First-principles data

## BaCdSbF [P4/nmm]
TPSS results
calculated smallest direct gap: 0.342 eV

## ZnSnSi₂O₇ [C2]
HSE06 results
calculated smallest direct gap: 5.200 eV

## hexagonal InGaO₃, uniaxial [0001] strain of +0.8%
SCAN results
calculated smallest direct gap: 2.288 eV
expt.: unstrained InGaO3 (β-Ga2O3 type, C2/m): band gap = 3.3 eV (approximate)

## Ga2AlAs3 [P3m1]
PBEsol results
calculated smallest direct gap: 0.721 eV

## MgVAsO6 [Cm], at 4.5 GPa
HSE06 results
calculated smallest direct gap: 3.612 eV

## zinc selenide (ZnSe), uniaxial [001] strain of -2.4%
HSE06 results
calculated smallest direct gap: 2.465 eV
expt.: ZnSe (F-43m): band gap = 2.7 eV (p-type)

## GeSi3 [P3m1], -0.8% biaxial strain in the (0001) plane
GW (G0W0@PBE) results
calculated smallest direct gap: 1.428 eV

## delafossite copper aluminum oxide [R3̄m], pressurized to 2 GPa
GLLB-SC results
calculated smallest direct gap: 4.498 eV

## molybdenum disulfide (MoS₂), two-dimensional crystal, in-plane ε_xx = ε_yy = -2.4%
GFN1-xTB (tight binding) results
calculated smallest direct gap: 1.730 eV

## AlSb [F-43m]
HSEsol results
calculated smallest direct gap: 2.274 eV
expt.: smallest direct gap = 2.2 eV

## Al₃PSb₂ [I4̄m2]
GW (G0W0@PBEsol) results
calculated smallest direct gap: 1.450 eV

## aluminum nitride (AlN), under biaxial strain of +2% in the (0001) plane, other dimensions fixed
HSE06@PBE results
calculated smallest direct gap: 5.062 eV
expt.: unstrained AlN (2H, P63mc): band gap = 6.2 eV (direct)